{"compound": "Zn5Ni2Y4", "space_group": "P2/m", "method": "r2SCAN", "energy above hull [meV/atom]": 103, "cohesive energy [eV/atom]": 3.35, "states at Fermi level [per eV per atom]": 0.70, "unenhanced Sommerfeld coefficient [mJ/(mol K²)]": 18.0, "density [g/cm³]": 6.04}
{"compound": "CuMo2SbO8", "space_group": "C2/c", "method": "r2SCAN", "isochoric heat capacity (50 K) [J/(mol K)]": 41, "isochoric heat capacity (100 K) [J/(mol K)]": 104, "isochoric heat capacity (200 K) [J/(mol K)]": 187, "isochoric heat capacity (298 K) [J/(mol K)]": 229, "isochoric heat capacity (600 K) [J/(mol K)]": 276, "isochoric heat capacity (1000 K) [J/(mol K)]": 290}
{"compound": "ordered Cd0.8Zn0.2S", "space_group": "I-4", "method": "r²SCAN+rVV10, harmonic", "ratio of the lowest phonon gap's upper edge to its lower (1 if there is no gap) by r2SCAN": 1.46, "zero-point energy by r2SCAN [meV per atom]": 34.1, "vibrational entropy at 298 K by r2SCAN [J/(mol K)]": 69.8}
{"compound": "Ca2IrZn2", "space_group": "Immm", "method": "r2SCAN", "energy above hull [meV/atom]": 34, "cohesive energy [eV/atom]": 3.25, "states at Fermi level [per eV per atom]": 0.43, "unenhanced Sommerfeld coefficient [mJ/(mol K²)]": 5.05, "density [g/cm³]": 6.32, "formation energy with spin-orbit coupling [eV/atom]": -0.392}
{"compound": "Ga2Pd4ZrSc", "space_group": "P-6m2", "method": "r2SCAN", "energy above hull [meV/atom]": 23, "cohesive energy [eV/atom]": 4.80, "states at Fermi level [per eV per atom]": 0.63, "unenhanced Sommerfeld coefficient [mJ/(mol K²)]": 12.00, "density [g/cm³]": 8.56}
{"compound": "Ga3PtNb12", "space_group": "Pmmm", "method": "r2SCAN", "energy above hull [meV/atom]": 29, "cohesive energy [eV/atom]": 6.02, "states at Fermi level [per eV per atom]": 1.14, "unenhanced Sommerfeld coefficient [mJ/(mol K²)]": 43.2, "density [g/cm³]": 9.16, "formation energy with spin-orbit coupling [eV/atom]": -0.311}
{"compound": "GaVTiN", "space_group": "P-3m1", "method": "r²SCAN+DMFT at 600 K with a fixed double counting", "magnetic ions' share of the states at the poorer edge of the gap by DMFT, taken as 0 if there is no gap or a wide band sets it [%]": 0.00, "electronic heat capacity coefficient by DMFT [mJ/(mol K²)]": 5.36}
{"compound": "TaCeN2S", "space_group": "P4mm", "method": "r2SCAN", "energy above hull [meV/atom]": 77, "cohesive energy [eV/atom]": 6.57, "states at Fermi level [per eV per atom]": 0.41, "unenhanced Sommerfeld coefficient [mJ/(mol K²)]": 4.85, "density [g/cm³]": 7.16, "formation energy with spin-orbit coupling [eV/atom]": -1.678}
{"compound": "CuIr4Sc5", "space_group": "P4/mmm", "method": "r2SCAN", "energy above hull [meV/atom]": 6, "cohesive energy [eV/atom]": 6.22, "states at Fermi level [per eV per atom]": 0.30, "unenhanced Sommerfeld coefficient [mJ/(mol K²)]": 7.0, "density [g/cm³]": 10.53, "formation energy with spin-orbit coupling [eV/atom]": -0.948}
{"compound": "AlIr2B2", "space_group": "I4/mmm", "method": "r2SCAN", "energy above hull [meV/atom]": 57, "cohesive energy [eV/atom]": 6.51, "states at Fermi level [per eV per atom]": 0.41, "unenhanced Sommerfeld coefficient [mJ/(mol K²)]": 4.80, "density [g/cm³]": 12.74, "formation energy with spin-orbit coupling [eV/atom]": -0.445}
{"compound": "Fe2ErGe2", "space_group": "I4/mmm", "method": "r2SCAN", "energy above hull [meV/atom]": 0.0, "states at Fermi level [per eV per atom]": 0.31, "unenhanced Sommerfeld coefficient [mJ/(mol K²)]": 3.70, "density [g/cm³]": 8.59, "net moment without 4f moments [μB per formula unit]": 5.27}
{"compound": "Ga2CuIr2CrTi2", "space_group": "P-4m2", "system": "P-4m2 site ordering, fraction of unlike pairs = 33%", "method": "PBEsol+DMFT", "electronic heat capacity coefficient γ [mJ/(mol K²)]": 19.496}
{"compound": "Ag3Ru4Ir", "space_group": "P3m1", "system": "fixed IrCo4Ag3 cell", "method": "PBEsol+DMFT", "electronic heat capacity coefficient γ [mJ/(mol K²)]": 12.320}
{"compound": "FeHf3", "space_group": "Cmcm", "system": "biaxial ε_∥ = +1%, (001) plane", "method": "PBEsol+DMFT", "electronic heat capacity coefficient γ [mJ/(mol K²)]": 10.412}
{"compound": "Ti2Nb4CN5", "space_group": "P3m1", "method": "PBEsol+DMFT", "electronic heat capacity coefficient γ [mJ/(mol K²)]": 21.94}
{"compound": "C49 TiSi2", "space_group": "Cmcm", "experiment": "TiSi2 (Fddd): heat capacity = 65.5 J/(mol K) (298.15 K)", "method": "r²SCAN, harmonic, at constant volume", "harmonic heat capacity at 298 K by r2SCAN [J/(mol K)]": 63.0}